DFT results

| compound | symmetry | theory | theoretical smallest direct band-gap energy Eg,dir [eV] | theoretical band gap with SOC [eV] | theoretical SOC-corrected minimum direct gap [eV] |
|---|---|---|---|---|---|
| TaTe4I | P-1 | HSE | 0.68 | 0.57 | 0.58 |